First-principles data

DFT-HSE06 gives sodium lanthanum scandium selenide (Na3La2ScSe6) (No. 12) a theoretical least direct gap of 2.95 eV, a theoretical band gap with spin-orbit coupling of 2.53 eV and a theoretical least direct gap with spin-orbit coupling of 2.93 eV.
B3LYP predicts that orthorhombic silicon diselenide (remark: it relaxed far from the starting structure) has a theoretical least direct gap of 4.25 eV.